{"formula": "trigonal AgInS2", "sg": "P3m1", "xc": "DFT-PBEsol", "volume of the conventional unit cell [Å³]": 96.45, "number of formula units Z": 1}
{"formula": "Zr4TaN4", "sg": "I4/m", "xc": "DFT-r2SCAN", "cell volume [Å³]": 232.9, "number of atoms in the cell": 18}